First-principles data

InPdSr$_2$ (R3m)
functional: r2SCAN+rVV10
average Bader charge of Sr: 1.06 e
average Bader charge of Pd: -1.40 e
average Bader charge of In: -0.72 e

Bi$_2$ZnCa$_2$ (Cmc2$_1$)
functional: r2SCAN+rVV10
Zn 3d electron count per atom (filled states): 10
centre of gravity of the occupied Zn 3d states with respect to the top of the valence band: -7.76 eV
Bi 6s electron count per atom (filled states): 1.8
centre of gravity of the occupied Bi 6s states with respect to the top of the valence band: -11.11 eV
Bi 6p electron count per atom (filled states): 4.8
centre of gravity of the occupied Bi 6p states with respect to the top of the valence band: -2.36 eV

IrIn$_2$Na$_2$O$_6$ (C2/m)
functional: r²SCAN
O 2p electron count per atom (filled states): 5.0
centre of gravity of the occupied O 2p states with respect to the top of the valence band: -3.78 eV

C$_6$H$_{14}$ClNO$_3$Zn (P-1)
functional: r2SCAN+rVV10
VB1–VB2 splitting: 0.04 eV

HfFe$_2$Se$_4$ (C2/c)
functional: HSE06+D3
calculated band gap E$_g$: 1.23 eV

ScLuO$_3$ (P6$_3$/mmc)
functional: r²SCAN
wavenumber ν̃ of the most intense IR line: 288 cm⁻¹
infrared intensity I$_{IR}$ of the strongest IR-active phonon: 1762 km/mol
infrared intensity sum: 4632 km/mol
ω$_{LO}$,max: 698 cm⁻¹

PtCuAsS$_2$ (Cmc2$_1$), electron carriers
functional: HSE06+SOC
(S²σ/τ)_max at T = 300 K subject to abs(S) ≥ 100 μV/K: 7.2 ×10¹⁰ W/(m K² s)

Mo$_3$Y$_2$O$_{12}$ (C2/c)
functional: r²SCAN
effective mass of holes at 3° to the c-axis: 4.2 m_0
hole effective mass along [010]: 6.0 m_0
effective mass of holes at 3° to the bc-plane normal: 7.8 m_0